Formula; Symmetry; Functional; Result
Nb₆MnMg; Pm3̄; r2SCAN+SOC; "cell volume V (8 atoms) 137.2 Å³; volume per atom 17.15 Å³"
YMgI₅; I4/m; r2SCAN+rVV10; "cell volume V (56 atoms) 2239 Å³; volume per atom 39.98 Å³"
Y₅GaTe₅; C2/m; hybrid DFT (HSE06); "cell volume V 687.7 Å³; number of atoms in the cell 22"
Co₃Ni₄Pt; P4/mmm; DFT-LDA; cell volume V (8 atoms) 85.84 Å³
indium arsenate (InAsO₄); Cmcm; DFT (PBE); "cell volume V 331.3 Å³; number of atoms in the cell 24"
Zr₄RuRh; P4/mmm; DFT (r2SCAN); "cell volume V 114.8 Å³; number of formula units Z 1; volume per atom 19.14 Å³"
UPCl₁₀; P1̄; r2SCAN+rVV10; "cell volume V 661.9 Å³; number of atoms in the cell 24"
Sr₂HfS₄; Pbam; PET-MAD-S 1.6 (machine-learned potential); "cell volume V 350.6 Å³; number of atoms in the cell 14"
Mn5Ga2O8; I-42m; r2SCAN+U; "cell volume V 805.2 Å³; number of atoms in the cell 60"
scandium(III) selenide (Sc₂Se₃); C2/m; r2SCAN+D3(BJ); "cell volume V 477.1 Å³; number of atoms in the cell 20"
cobalt antimony sulfide (CoSbS); P2₁3; r2SCAN+rVV10; "cell volume V (Z = 4) 196.1 Å³; volume per atom 16.34 Å³"
Sc₃Ir₂Pd; P4/mmm; DFT (r2SCAN); "cell volume V 102.0 Å³; number of atoms in the cell 6; volume per atom 17.00 Å³"
Li₆NBr₃; Fm3̄m; SevenNet-l3i5+D3(BJ) (machine-learned potential); "cell volume V 675.9 Å³; number of atoms in the cell 40"
HfV2O; Cmmm; DFT (PBEsol); cell volume V (Z = 2) 102.8 Å³
GeSi5; P3m1; GFN1-xTB (tight binding); "cell volume V (6 atoms) 133.9 Å³; volume per atom 22.32 Å³"
MnFeNiGa; F4̄3m; DFT (PBEsol); cell volume V (16 atoms) 182.0 Å³
Zr2AgAl; P4/mmm; DFT (r2SCAN); "cell volume V 77.44 Å³; number of formula units Z 1"
Ga₂Sb₂S₃Te₃; Cm; PBE+D3(BJ); "cell volume V (20 atoms) 548.1 Å³; volume per atom 27.40 Å³"
Mg₂AlBiO₆; R3; DFT (r2SCAN); "cell volume V (hexagonal axes) 321.1 Å³; number of formula units Z 3"
Ag₂CdGeS₂Te₂; C2; DFT (PBEsol); cell volume V (Z = 2) 419.5 Å³
InPSSe₃; P1; DFT (PBEsol); "cell volume V 158.3 Å³; number of atoms in the cell 6"
η-carbide Ti₃NiAl₂C; -; DFT (r2SCAN); cell volume V (Z = 16) 1485 Å³
tin tungstate (SnWO₄); Pnna; r2SCANh; "cell volume V 329.0 Å³; number of atoms in the cell 24"
FeB₃N₄; P6̄m2; GFN1-xTB (tight binding); "cell volume V (Z = 1) 81.28 Å³; volume per atom 10.16 Å³"
Mn₂Co₂₁B₆; Fm3̄m; PET-OMat-S (machine-learned potential); "cell volume V 1117 Å³; number of formula units Z 4"
W₂IrPt; Pmmm; r2SCAN+rVV10; "cell volume V 59.79 Å³; number of formula units Z 1"
TlPbBr₃; R3c; DFT-LDA; "cell volume V (hexagonal axes) 1064 Å³; number of atoms in the cell 30; volume per atom 35.47 Å³"
CsSnBrI2 perovskite; P4/mmm; PET-OMAD-S (machine-learned potential); cell volume V (Z = 1) 215.9 Å³
NbMoRuPt; F4̄3m; PET-OMat-S (machine-learned potential); "cell volume V 253.9 Å³; number of formula units Z 4"
MgGaF₃; R3m; DFT (r2SCAN); "cell volume V (hexagonal axes) 193.5 Å³; number of formula units Z 3"
Ge₄SeTe₃; Cm; PET-MAD-S 1.6 (machine-learned potential); "cell volume V 431.6 Å³; number of formula units Z 2"
TlCdClF₂; P4mm; r2SCAN+rVV10; cell volume V (Z = 1) 103.5 Å³